DFT results

According to HSE06, PdK2S2 in Immm, orthorhombic has a calculated band-gap energy of 2.2 eV.